{"compound": "SrZn3Ga", "space_group": "I4mm, tetragonal", "system": "germanium on the gallium site, 1 in 5", "method": "r²SCAN", "lattice parameter along the a axis [angstrom]": 4.329, "cell parameter along the c axis [angstrom]": 10.67, "average bond length at the dopant site (5 nearest neighbors) [angstrom]": 2.573, "change in average atomic volume [%]": -0.318}